Calculated properties

Task: estimate the r2SCAN+rVV10 result for In<sub>5</sub>CuSe<sub>4</sub>S<sub>4</sub> (P-42m) (at 600 K).
Answer: lattice contribution to the thermal conductivity parallel to a 1.8 W/m·K, phonon thermal conductivity along b 1.8 W/m·K and lattice thermal conductivity along the c axis 1.3 W/m·K